Task: estimate the the study of doping limits (r2SCAN+rVV10, against HSE06's band edges) result for W3Se4S2 (Cmcm).
Answer: n-type doping limit below the conduction-band bottom -1.10 eV